Calculated properties

Ac2 O9 Zr3 (Pmma) / PBE0 / computed electronic band gap 5.9 eV
Hg4 S3 Se1 (Pm) / HSE06 / computed electronic band gap 2.2 eV